PtCu intermetallic (Pm3̄m)
functional: r²SCAN
unit cell volume (Z = 1): 26.85 Å³

Li₅AuO₄ (lithium gold oxide) (C2/m)
functional: r²SCAN
volume of the conventional unit cell: 203.4 Å³
number of formula units Z: 2

B1 indium(III) nitride
functional: GGA-PBEsol
unit cell volume (8 atoms): 99.92 Å³

MgZrP₂ (magnesium zirconium phosphide) (R3̄m)
functional: LDA
cell volume (hexagonal axes): 216.8 Å³
number of formula units Z: 3
volume per atom: 18.07 Å³

Cu₂TiN₂ (copper titanium nitride) (P3̄m1)
functional: GGA-PBEsol
volume of the conventional unit cell (Z = 1): 49.50 Å³

Y₄MgAg₃ intermetallic (Im3̄m)
functional: r2SCAN+rVV10
unit cell volume (Z = 2): 388.5 Å³

TiGe₂ (titanium digermanide) (P6₂22)
functional: r²SCAN
unit cell volume (9 atoms): 142.0 Å³

Ru₂PtNi intermetallic (P4/mmm)
functional: PET-OMat-S (machine-learned potential)
unit-cell volume (4 atoms): 54.29 Å³

InAl₂GaSb₄ (indium aluminum gallium antimonide) (I4̄)
functional: PET-OMAD-S+D3(BJ) (machine-learned potential)
unit-cell volume: 467.4 Å³
number of formula units Z: 2

Ca₂FeSn₂ intermetallic (C2/m)
functional: r²SCAN
unit cell volume: 518.6 Å³
number of formula units Z: 4
volume per atom: 25.93 Å³

TaV₄Mo intermetallic (Cmmm)
functional: HISS
cell volume V: 170.9 Å³
number of formula units Z: 2

SrAuZnGa₂ intermetallic (I4̄m2)
functional: GAM
unit-cell volume (10 atoms): 227.2 Å³